Crystal & Symmetry & System & Functional & Remark & Result & experiment \\
\hline
Ir$_3$Ni intermetallic & No. 139 & (100) surface, 7.5 Å film & HSE06 & doubtful: it includes the strain energy of another functional's geometry & surface energy 3.14 J/m2 & - \\
In$_2$Se$_2$S & No. 109 & conduction-band electrons & HSE06 + SOC & - & Seebeck coefficient at 900 K (doping 1e+18 per cm³) -461 μV/K; Seebeck coefficient at 900 K (doping 1e+19 per cm³) -267 μV/K; Seebeck coefficient at 900 K (doping 1e+20 per cm³) -106 μV/K & - \\
silver zinc gallium telluride (AgZn$_2$GaTe$_4$) & No. 121 & - & HSE06 + SOC & - & undoped Seebeck coefficient with scattering by density of states (900 K) -826 μV/K & - \\
Ga4NSb3 & Pmm2 & - & r2SCAN & - & lowest optical phonon at the zone centre (negative if imaginary) -91.09 cm⁻¹ & - \\
AgCuGa$_4$ intermetallic & No. 123 & (101) surface, 6.8 Å film & PBEsol & doubtful: the cells may differ in a second way, such as a distortion that only some of them made, so their differences needn't come from the stated change & work function 4.30 eV & - \\
CaCu5-type LaNi$_5$ & - & - & r2SCAN & - & density 8.57 g/cm³; energy above competing phases -43 meV/atom; cohesive energy 4.75 eV/atom; states at Fermi level 0.70 per eV per atom & density 8.27 g/cm³ (CaCu5 type, calculated from unit cell) \\
Ni(111) on Ni2Si(100) (Co2Si structure) & - & - & r2SCAN+rVV10 & - & spacing 1.62 Å & - \\
VOF$_2$ & No. 1 & - & r2SCAN+U & - & hole mass (at 3° from a) 3.7 m_e; hole mass (at 26° from [1−11]) 36 m_e & - \\
NdPS & No. 62 & arsenic-on-sulfur substitution, site 4c at 0.48 0.25 0.69 & HSE06 & 4f levels left out & transition level above valence band (+1/0) 0.26 eV; transition level below conduction band (+1/0) 0.50 eV; transition level above valence band (0/-1) 0.49 eV; transition level below conduction band (0/-1) 0.27 eV & - \\
Cs3Ag2PbBr9 & P-3m1 & - & r2SCAN+rVV10 & - & mean Bader charge (Cs) 0.87 e; mean Bader charge (Ag) 0.63 e; mean Bader charge (Pb) 1.23 e; mean Bader charge (Br) -0.56 e & - \\
KCrO2 & R-3m & (10-11) surface, ending in half a plane of K over O, from the bulk band edges & r2SCAN+U & The ionisation energy lies outside the usual range, so it may be wrong & surface ionization energy 1.64 eV & - \\
strontium iron hydride (Sr$_2$FeH$_6$) & No. 225 & hole carriers & HSE06 + SOC & The holes are so heavy that they may hop rather than move in bands, which the calculation assumes & highest power factor over relaxation time (300 K) 3.0 ×10¹⁰ W/(m K² s); highest power factor over relaxation time (600 K) 4.3 ×10¹⁰ W/(m K² s); highest power factor over relaxation time (900 K) 4.8 ×10¹⁰ W/(m K² s) & - \\
Zr4W2C3P3 & C2/c & - & r2SCAN & - & band centre from the Fermi level (filled shells, P 3p) -3.82 eV & - \\
Ca$_3$HfZr$_2$Bi$_6$ intermetallic & No. 12 & - & PBEsol & - & density of states within about 0.4 eV of the Fermi level 0.328 states/eV per atom; highest zone-centre vibration of the computed cell 183.0 cm⁻¹; energy of mixing from CaZrBi2 and CaHfBi2 in the R-3m structure -0.105 meV/atom & - \\
Ti$_3$AsN & No. 63 & - & r2SCAN & - & electrons per atom (filled shells, N 2p) 4.2; band centre from the Fermi level (filled shells, N 2p) -5.38 eV & - \\
SbSe$_2$ & No. 164 & - & r2SCAN+rVV10 & - & states at the Fermi level per eV per atom of its element (Sb 5s) 0.32; states at the Fermi level per eV per atom of its element (Sb 5p) 0.051; states at the Fermi level per eV per atom of its element (Se 4p) 0.58 & - \\
cobalt chromium sulfide (CoCrS$_3$) & No. 11 & - & r2SCAN & - & mean Bader charge (Co) 0.80 e; mean Bader charge (Cr) 1.36 e; mean Bader charge (S) -0.72 e & - \\
LaRh2GaSi & P4/nmm & - & r2SCAN & - & nearest neighbours (Rh–Si) 2.43 Å; nearest neighbours (Rh–Ga) 2.57 Å; nearest neighbours (La–Rh) 3.15 Å & - \\
scandium titanium vanadium oxide (ScTiV$_2$O$_6$) & No. 146 & - & r2SCAN+U & - & energy above hull 31 meV/atom; density 4.52 g/cm³ & - \\
LaIrPd intermetallic & No. 74 & - & r2SCAN & - & width of hyperbolic range 0.00 eV; mean interband ε2 from 800 to 2500 nm 39 & - \\
InCrSbO$_6$ & No. 102 & - & r2SCAN+U & - & elastic constant (C11) 273 GPa; elastic constant (C12) 184 GPa; elastic constant (C13) 152 GPa; elastic constant (C33) 418 GPa; elastic constant (C44) 58.9 GPa; elastic constant (C66) 202 GPa & - \\
Y$_3$NiPd$_2$ intermetallic & No. 123 & - & r2SCAN & - & volume 20.7 Å³/atom & - \\
UBr2Cl & Cmcm, no. 63 & - & r2SCAN+rVV10 & - & hole mass (along a) 0.73 m_e; hole mass (along c) 21 m_e & - \\
HfBeB & P-6m2 & spin-orbit: if heavy & the Boltzmann equation for a metal (on r2SCAN's electron-phonon coupling, with PBEsol's spin-orbit correction) & - & phonon-limited resistivity at 300 K 10.89 μΩ cm; phonon-limited resistivity at 300 K along the best direction in r2SCAN, with any correction for spin-orbit coupling 10.44 μΩ cm; ratio of the highest to the lowest resistivity by direction in r2SCAN, with any correction for spin-orbit coupling 1.14; mean free path of electrons at 300 K in r2SCAN, with any correction for spin-orbit coupling 9.3 nm; Drude lifetime of the electrons at 300 K in r2SCAN, with any correction for spin-orbit coupling 12.4 fs; resistivity at 300 K of a square wire 8 nm wide in r2SCAN, with any correction for spin-orbit coupling 20.5 μΩ cm & - \\
monoclinic HfO2 & P21/c & S on O's site next to W on Hf's site & PBE0 & S_O–W_Hf(+8) may not be converged; the host may rearrange around S_O–W_Hf(+8); the host may rearrange around S_O(+6); S_O(+6) may not be converged; a level of S_O–W_Hf may be missing & binding energy (positive if they attract) (S_O(+6) + W_Hf(+2) → S_O–W_Hf(+8)) -2.04 eV & - \\
ScAu intermetallic & No. 11 & - & r2SCAN & - & elastic constant (C44) 39.7 GPa; elastic constant (C55) 8.3 GPa; elastic constant (C66) 59.1 GPa; elastic constant (C15) 4.3 GPa; elastic constant (C25) -0.8 GPa; elastic constant (C35) 16.1 GPa & - \\
Ca$_2$Bi intermetallic & No. 139 & - & HSE06 + SOC & - & undoped carriers of each sign (300 K) 1.1e+16 per cm³; undoped carriers of each sign (600 K) 2.7e+18 per cm³; undoped carriers of each sign (900 K) 2.2e+19 per cm³ & - \\
rubidium yttrium indium fluoride (RbYIn$_2$F$_6$) & No. 146 & - & PET-OMat-S (machine-learned potential) & - & lowest optical phonon at the zone centre (negative if imaginary) 37.22 cm⁻¹ & - \\
chalcopyrite ZnGeP2 & I-42d & at 300 K & r2SCAN & - & median free path (heat carriers) 510 nm; median speed (heat carriers) 3.3 km/s; median lifetime (heat carriers) 130 ps & - \\
CaMg$_2$Au$_4$ intermetallic & No. 139 & - & r2SCAN & - & interband ε2 (3 eV) 7.0; interband ε2 (5 eV) 4.6 & - \\
ZrNF(11-1) surface & No. 14 & F termination above N & r2SCAN & - & tensile surface stress averaged over directions 2.5 N/m & - \\
SmFe3(BO3)4 & R32 & - & r2SCAN+U & - & shear modulus 57.3 GPa; Young's modulus 155 GPa; Poisson ratio 0.36; density 4.54 g/cm³; hydrostatic bulk modulus 172 GPa; universal anisotropy index 1.7 & - \\